* CaPdBi [Pnma]: PBEsol unit cell volume 282.1 Å³, number of atoms in the cell 12, volume per atom 23.51 Å³
* Ba$_2$CaTe$_3$ [P$\bar{3}$m1]: HSE06 unit cell volume 238.1 Å³, number of atoms in the cell 6, volume per atom 39.68 Å³
* AgMgAuSiTe$_4$ [I$\bar{4}$]: r²SCAN+rVV10 volume of the conventional unit cell (16 atoms) 486.4 Å³
* YRh$_3$Si$_2$ [Imma]: r²SCAN cell volume (24 atoms) 377.0 Å³
* HfZrGe2O8 [I-4]: SevenNet-l3i5 (machine-learned potential) conventional cell volume (24 atoms) 257.0 Å³
* PuGa2 [P6/mmm]: r²SCAN unit cell volume (3 atoms) 65.88 Å³
* Lu$_4$HfN$_4$ [I4/m]: PET-OMat-S (machine-learned potential) unit cell volume 262.4 Å³, number of atoms in the cell 18
* rock-salt VC [Fm-3m]: HSE06 volume of the unit cell (Z = 4) 69.35 Å³
* rock-salt YS [Fm-3m]: LDA volume of the conventional unit cell 159.0 Å³, number of atoms in the cell 8
* Pd$_2$AuSbSn [P3m1]: r²SCAN-L volume of the conventional unit cell 101.5 Å³, number of formula units Z 1, volume per atom 20.30 Å³
* CaPtGa [Pnma]: r²SCAN unit-cell volume 237.6 Å³, number of formula units Z 4
* Gd2O3 [P6/mmm]: LAK unit cell volume (Z = 1) 100.2 Å³
* VCrC [P$\bar{3}$1m]: PBEsol unit cell volume 181.0 Å³, number of formula units Z 6
* LiCd$_2$AlS$_4$ [I$\bar{4}$2m]: HSE06 cell volume 360.8 Å³, number of formula units Z 2, volume per atom 22.55 Å³
* Ca$_3$Au$_4$Zn$_4$ [Immm]: r²SCAN volume of the unit cell (22 atoms) 448.8 Å³, volume per atom 20.40 Å³
* InAl$_2$NAs$_2$ [P3m1]: PBEsol volume of the conventional unit cell (6 atoms) 119.0 Å³